Computed values

Ge2RuSc2 [C2/m, no. 12] by DFT (r2SCAN) → NN Ru–Ge separation 2.39 Å, NN Sc–Ge separation 2.76 Å
K2O6PuSi2 [R-3m, no. 166] by DFT (r2SCAN) → E above hull 93 meV per atom, cohesive energy 5.60 eV atom⁻¹, density 4.52 g/cm^3, formation energy per atom including spin-orbit coupling -2.757 eV atom⁻¹
C5Nb4Ta [I4/m, no. 87] by DFT (r2SCAN) → volume 11.2 A^3/atom
V3Cr13 [Amm2] by DFT (r2SCAN) → volume 12.9 A^3/atom
BiKP2S7 [P21/c, no. 14], (100) surface plane, S termination above S and BiS by r2SCAN+rVV10 → occupied surface-state energy relative to the VBM 0.19 eV, depth of empty surface states below the conduction band minimum 0.15 eV, azimuthally averaged tensile surface stress 0.2 N/m
VCuSb [P4/nmm] by DFT (r2SCAN) → relative change in magnetic moment per unit volumetric strain, (dM/M)/(dV/V) 2.81, bulk modulus 95.5 GPa
Au2BaS4Si [I222, no. 23] by r2SCAN+rVV10 → maximum phonon frequency 521 cm⁻¹, maximum ωLO(Γ) 520 cm⁻¹, ⟨ωph⟩ 205 cm⁻¹, Debye temperature θD from the average phonon frequency 393 K, largest phonon DOS gap 99 cm⁻¹, ZPE 38.1 meV per atom
FeIr2 [Cmcm, no. 63] by DFT (r2SCAN) → Fermi-level density of states g(EF) in the presence of SOC 0.83 per eV per atom, cohesion energy calculated with SO coupling 5.85 eV atom⁻¹
spinel CdFe2O4 [Fd-3m] by DFT (r2SCAN) → formation energy from the elements -1.51 eV atom⁻¹ [experiment: formation enthalpy -1065 kJ/mol (298 K)]
SeTeTl4 [P21/m, no. 11] by r2SCAN+rVV10 → band center ε_5p − E_VBM of occupied Te states -1.77 eV, Se 4p orbital occupancy per atom 4.5, band center ε_4p − E_VBM of occupied Se states -1.94 eV
InRh4Zn3 [R-3m, no. 166] by DFT (r2SCAN) → bulk modulus K 187 GPa
HfIn3Zr12 [P4/mmm, no. 123] by DFT (r2SCAN) → intraband plasma frequency 2.75 eV, √⟨v_F²⟩ 2.61 ×10⁵ m/s, interconnect figure of merit ρλ 18.1 ×10⁻¹⁶ Ω m², minimum plasma frequency 2.39 eV, maximum Drude plasma frequency 2.91 eV, electrical resistivity times electron mean free path (ρ·λ) for transport along the best axis 15.9 ×10⁻¹⁶ Ω m²
HfTe2 [I-42d], on the lattice of GeTe2 by M06-HF → computed lowest direct bandgap 5.828 eV
AsIn2PTe4Zn4 [Pmm2, no. 25], light: sun, lifetime: 1, gap: HSE06, bands: semilocal by AMSET (on r2SCAN's bands) → electron mobility in the cell 1023.6 cm2/V·s, hole mobility μp in the solar cell 96.4 cm2/V·s
Mg6Sn2Ge [Immm], at 600 K by DFT (r2SCAN) → upper cut-off frequency enclosing 50% of the integrated spectral thermal conductivity κ(ω) 57 cm⁻¹, upper cut-off frequency enclosing 90% of the integrated spectral thermal conductivity κ(ω) 190 cm⁻¹
AgZn [Cm, no. 8] by DFT (r2SCAN) → avg. Bader vol. (Ag) 17.6 Å³, avg. Bader vol. (Zn) 13.5 Å³